r2SCAN+rVV10 predicts that Cu(111) on a Cu₃Al(100) substrate has a W_sep of 3.60 J/m^2, a shortest distance across the interface of 2.52 Å and a work function of the film minus that of the substrate of -0.0939 eV.

r2SCAN shifted to the HSE06 gap gives DyAlO₃ perovskite (remark: 4f levels left out) a direct optical absorption onset E_onset at 1 μm⁻¹ of 7.72 eV, a calculated absorption threshold measured from the band-gap energy of 0.27 eV, a direct optical absorption onset E_onset at 10 μm⁻¹ of 8.12 eV, a 589 nm absorption coefficient due to k-conserving transitions of 0.00 per μm and an ideal PCE at 0.5 μm absorber thickness (direct transitions only) of 0.0 %.